Formula	Space group	Theory	Result
orthorhombic Ga2YLaO6	Pmn21, No. 31	r2SCAN+rVV10	volume of the conventional unit cell 227.2 Å³; number of formula units Z 2
phenacite-type Ge3N4	-	PW91	volume of the conventional unit cell (14 atoms) 182.0 Å³